Calculated properties

TiMo3 in Fm-3m by DFT-r2SCAN -> ΔE_hull 36 meV/atom, cohesive energy per atom 5.50 eV atom⁻¹, DOS at EF 0.79 per eV per atom, band-structure Sommerfeld coefficient γ_band 7.40 mJ/(mol K²), calculated density 8.96 g/cc
TiZnSn in P63/mmc by PBEsol+DMFT -> Sommerfeld coefficient 16.692 mJ/(mol K²)